First-principles data

According to MACE-MPA-0 (machine-learned potential), ZrMnPd6 in P4/mmm has a shear modulus (Hill average) of 70.94 GPa, a Young's modulus (Hill average) of 184.7 GPa, an elastic constant C11 of 263.4 GPa, an elastic constant C12 of 77.40 GPa, an elastic constant C13 of 123.3 GPa and an elastic constant C33 of 224.5 GPa.

According to DFT-HSE06, the (100) surface of GaB4As5 in Imm2 (5.2 Å film) (remark: doubtful: it includes the strain energy of another functional's geometry) has a surface energy of 1.21 J/m².

According to DFT-r2SCAN, KTl in P63/mmc has an electrons per atom (filled shells, K 3p) of 6.0, a band centre from the Fermi level (filled shells, K 3p) of -15.92 eV, an electrons per atom (filled shells, Tl 6s) of 1.5, a band centre from the Fermi level (filled shells, Tl 6s) of -6.51 eV, an electrons per atom (filled shells, Tl 6p) of 2.2 and a band centre from the Fermi level (filled shells, Tl 6p) of -1.77 eV.

According to r2SCAN shifted to the HSE06 gap, YIn(BO3)2 in R-3 has a refractive index at 589 nm (across c) of 1.81 and a refractive index at 589 nm (along c) of 1.74.

At the DFT-HSE06 level, Sc4NiAu2Ga in R-3m shows a density of states within about 0.2 eV of the Fermi level of 0.472 states/eV per atom, a shear modulus (Hill average) of 42.13 GPa, a Young's modulus (Hill average) of 111.5 GPa, an elastic constant C11 of 164.8 GPa, an elastic constant C12 of 84.88 GPa and an elastic constant C13 of 64.90 GPa.

According to DFT-r2SCAN, CoMgY<sub>2</sub>La in P4/mmm has an interband ε2 (3 eV) of 10 and an interband ε2 (5 eV) of 4.5.

At the DFT-HSE06 level, a Mg-on-Cu substitution (MgCu) in wurtz-stannite copper cadmium tin sulphide shows a transition level above valence band (+1/0) of 1.12 eV and a transition level below conduction band (+1/0) of 0.01 eV.

According to DFT-HSE06, Pb4HfTi3O12 in I4mm has a formation energy of -2.41 eV per atom.